Simulation summary

With r2SCAN, we obtain for the (110) surface of CuAlTe2 [I-42d] a VBM depth below vacuum of 5.2 eV.

With r2SCAN, we obtain for the (-112) surface of Y11Nb3O24 [P1] (ending in O over 5 O, from the bulk band edges) a VBM depth below vacuum of 6.5 eV.